Calculated properties

r²SCAN+rVV10 run on TlSr2BiS4 (#65) finished: hole mass in the heaviest direction = 0.24 mₑ, holes' distance to the next band at their edge = 1.72 eV, electrons' least distance to the next band, among the states near their edge = 0.58 eV, holes' least distance to the next band, among the states near their edge = 1.35 eV, mean mass of the heavier carrier = 0.20 mₑ
DFT (r2SCAN) run on Na2H(OH) (#11) finished: density = 1.84 g/cm³, energy above competing phases = 14 meV/atom, cohesive energy = 2.90 eV/atom
DFT (r2SCAN) run on trilithium arsenide (Li3As) (#194) finished: mean mass of the heavier carrier = 0.94 mₑ
hybrid DFT (HSE06) run on Rb2Na3IO6 (#12) finished: calculated band gap = 4.05 eV
DFT (r2SCAN) run on CrB-type YGe (Cmcm) finished: bulk modulus = 85 GPa
EAM (force field) run on TaW7 (#229) finished: lowest optical phonon at the zone centre (negative if imaginary) = 118.5 cm⁻¹
r²SCAN+rVV10 run on inverse spinel Mg2SnO4 (Imma) finished: hole self-trapping energy = 0.80 eV, depth of the self-trapped hole's level = 2.01 eV
vdW-DF-cx run on gold monoselenide (AuSe) (#69) finished: barrier to sliding = 0.74 meV/Å², barrier to sliding, at the harder gap if there are two = 0.74 meV/Å²